With r²SCAN+rVV10, we obtain for W2GeSi3 in Amm2 a volume of the conventional unit cell of 164.9 Å³ and a number of formula units Z of 2.
With DFT-PBE, we obtain for YCo4Ga8 in I4/mmm, #139 a volume of the conventional unit cell (26 atoms) of 376.2 Å³.
Calculations on HfO2 in C2/m, #12 with DFT (r2SCAN) yield a volume of the conventional unit cell of 347.8 Å³, a number of atoms in the cell of 24 and a volume per atom of 14.49 Å³.
Calculations on LaGe3 in Pm-3m, #221 with DFT (LDA) yield a volume of the conventional unit cell of 82.56 Å³ and a number of atoms in the cell of 4.
With r²SCAN+D3(BJ), we obtain for BaAgGa3 in I4mm, #107 a volume of the conventional unit cell (10 atoms) of 225.7 Å³ and a volume per atom of 22.57 Å³.
Calculations on lacunar spinel GaNb4S8 with revPBE+D3 yield a volume of the conventional unit cell (Z = 4) of 955.2 Å³ and a volume per atom of 18.37 Å³.
Calculations on In2Ga2N3Sb in Amm2 with PET-MAD-S 1.6 (machine-learned potential) yield a volume of the conventional unit cell of 275.9 Å³ and a number of formula units Z of 2.
With DFT (r2SCAN), we obtain for Ti2InPb in P4/mmm, #123 a volume of the conventional unit cell of 81.12 Å³ and a number of formula units Z of 1.
With r²SCAN+rVV10, we obtain for AgICl in C2/m a volume of the conventional unit cell (Z = 4) of 340.4 Å³.
Calculations on Ca4Ni3C5 in C2/m, #12 with DFT-PBE yield a volume of the conventional unit cell (Z = 2) of 378.7 Å³.
With DFT (r2SCAN), we obtain for LiPb in Fd-3m, #227 a volume of the conventional unit cell of 404.7 Å³ and a number of atoms in the cell of 16.
With DFT (r2SCAN), we obtain for Ge4Te3Se in R3m a volume of the conventional unit cell (hexagonal axes) of 648.5 Å³ and a number of atoms in the cell of 24.
With SevenNet-l3i5 (machine-learned potential), we obtain for Ge3Sn5 in Fmm2, #42 a volume of the conventional unit cell (32 atoms) of 986.4 Å³ and a volume per atom of 30.82 Å³.
With PBE+D3(BJ), we obtain for MoAsBr in R3m, #160 a volume of the conventional unit cell (hexagonal axes, 9 atoms) of 177.7 Å³.
Calculations on SiC2N6H12F6 in C2/m, #12 with r²SCAN+rVV10 yield a volume of the conventional unit cell (54 atoms) of 479.5 Å³.
With DFT-PBEsol, we obtain for ZnO in I4/m, #87 a volume of the conventional unit cell of 225.5 Å³ and a number of atoms in the cell of 16.
With DFT-PBEsol, we obtain for D022 TaAl3 a volume of the conventional unit cell of 124.7 Å³, a number of formula units Z of 2 and a volume per atom of 15.58 Å³.
With DFT (r2SCAN), we obtain for YScCo2Ga in Imm2, #44 a volume of the conventional unit cell of 171.3 Å³ and a number of atoms in the cell of 10.
Calculations on B2NP in P-4m2 with DFT-PBE yield a volume of the conventional unit cell of 35.05 Å³, a number of atoms in the cell of 4 and a volume per atom of 8.762 Å³.
Calculations on In5AlAs2P4 in P1 with DFT-PBEsol yield a volume of the conventional unit cell of 302.9 Å³ and a number of formula units Z of 1.
With hybrid DFT (HSE06), we obtain for Al5P2AsSb2 in Imm2, #44 a volume of the conventional unit cell of 484.5 Å³ and a number of atoms in the cell of 20.
Calculations on YNi2Si2 in P4/nmm, #129 with DFT (r2SCAN) yield a volume of the conventional unit cell of 146.6 Å³, a number of atoms in the cell of 10 and a volume per atom of 14.66 Å³.
Calculations on LiSbF6 in R-3, #148 with r²SCAN+rVV10 yield a volume of the conventional unit cell (hexagonal axes) of 289.0 Å³ and a number of atoms in the cell of 24.
With PET-OMat-S (machine-learned potential), we obtain for Ru7Rh3 in P3m1, #156 a volume of the conventional unit cell (10 atoms) of 138.6 Å³.